First-principles data

1. orthorhombic lithium aluminum boride LiAl2B4 in Immm: r2SCAN magnetic moment per formula unit 0.00 μB
2. GdReH9 in P63/mmc: r2SCAN net magnetic moment 0.00 μB per formula unit
3. orthorhombic Hg3(AsO4)(BO3) in Pna21: r2SCAN total magnetic moment 0.00 μB/formula unit
4. orthorhombic Y-Mn-Pt compound YMnPt in Imma: r2SCAN total magnetic moment 0.00 μB per formula unit
5. triclinic lanthanum molybdenum oxide La3MoO6 in P-1: r2SCAN net magnetic moment 3.0 μB/formula unit
6. Y2Mg2O5 in Pnnm: r2SCAN+U magnetic moment 0.00 μB per formula unit
7. AlB2-type YB2 in P6/mmm: r2SCAN+rVV10 net magnetic moment 0.00 μB per formula unit
8. Ca2OCl2 in P21/c: r2SCAN magnetic moment per formula unit 0.00 μB
9. tetragonal NaSiBO4 in I-4: r2SCAN+rVV10 total spin moment per formula unit 0.00 μB
10. Fe2As2O7 in C2/m: HSE06 (remark: doubtful: it relaxed to a cell whose proportions differ from the given one's by over 8%; another spin order may be lower) magnetic moment 8.00 μB/formula unit
11. tetragonal copper uranium oxide Cu3UO4 in I4/mmm: LDA+U (remark: another spin order may be lower) magnetic moment 1.00 μB per formula unit
12. Nd2W3O12 in C2/c: HSE06 (remark: 4f moments left out) magnetic moment 0.00 μB/formula unit
13. tetragonal Ti-Mn-Co compound TiMnCo6 in P4/mmm: PBEsol net magnetic moment 0.08 μB per formula unit
14. monoclinic Fe-Pt-Ni compound Fe2PtNi in P2/m: PBEsol (remark: another spin order may be lower) total magnetic moment 6.43 μB per formula unit
15. tetragonal NaGaGeSe4 in I-4: r2SCAN+rVV10 magnetic moment 0.00 μB/formula unit
16. orthorhombic Ce-Ni compound CeNi in Cmcm: r2SCAN+rVV10 (remark: the magnetic order is undecided) net magnetic moment per formula unit 0.8 μB
17. LiZrGa2 in Fm-3m: PBEsol total magnetic moment per formula unit 0.00 μB
18. trigonal rubidium cadmium plutonium bromide RbCdPuBr6 in P-31c: r2SCAN+rVV10 magnetic moment per formula unit 5.00 μB
19. trigonal Sc-Ru-Sn compound ScRuSn2 in P-3m1: r2SCAN (remark: the magnetic order is undecided) total spin moment per formula unit 0.2 μB
20. Mn8Co in I4/mmm: r2SCAN magnetic moment per formula unit 0.00 μB
21. CsCl-type FeCo: HSE06 total spin moment 4.99 μB per formula unit
22. trigonal lithium titanium manganese fluoride Li6TiMn2F18 in P-3m1: r2SCAN (remark: another spin order may be lower) total magnetic moment 5.99 μB/formula unit
23. monoclinic K3Gd(BH4)6 in P21/c: r2SCAN magnetic moment 7.00 μB per formula unit
24. orthorhombic lithium thallium cobalt fluoride LiTlCo2F8 in Cmmm: r2SCAN+U magnetic moment 0.00 μB per formula unit